DFT results

[PET-OMAD-S (machine-learned potential)] B₆Sb (space group R3̄m, No. 166): volume of the unit cell (hexagonal axes, Z = 6) = 428.0 Å³, volume per atom = 10.19 Å³
[r²SCAN] MgB (space group P6₃/mmc, No. 194): volume of the unit cell (8 atoms) = 101.0 Å³, volume per atom = 12.63 Å³
[r²SCAN] Cu₂SnSe₂S (space group Cc, No. 9): conventional cell volume (24 atoms) = 531.6 Å³
[LDA] Heusler Mn₂VAl (space group Fm3̄m, No. 225): unit cell volume (Z = 4) = 183.0 Å³
[r²SCAN] CuMnO2 (space group C2/m): unit cell volume (8 atoms) = 92.00 Å³, volume per atom = 11.50 Å³
[PBEsol] Mg₂LaTaO₆ (space group C2/m, No. 12): unit-cell volume (20 atoms) = 267.1 Å³, volume per atom = 13.35 Å³
[AM05] beta-Sc: volume of the conventional unit cell (2 atoms) = 48.01 Å³
[rev-vdW-DF2] Ga2TeSe (space group P63mc): unit cell volume (8 atoms) = 223.2 Å³, volume per atom = 27.90 Å³
[r²SCAN] La₆Sb₂BiAs₃ (space group C2, No. 5): cell volume (24 atoms) = 786.7 Å³
[PBE] WNi₄ (space group I4/m, No. 87): volume of the conventional unit cell (10 atoms) = 117.0 Å³
[PBEsol] Sc₂ZnSb₄ (space group P4̄m2, No. 115): unit-cell volume (Z = 1) = 163.5 Å³
[AM05] PbSiO4 (space group P2221): unit cell volume (Z = 2) = 222.8 Å³